Calculated properties

Task: estimate the r²SCAN result for the (001) face of PbLa in I41/amd, no. 141 (16.6 Å film).
Answer: surface energy per unit area 0.52 J m⁻²

Task: estimate the r2SCAN+rVV10 result for the (110) face of Ga3Li3SiTe4Se4 in P2, no. 3.
Answer: surface energy per unit area 0.47 J m⁻²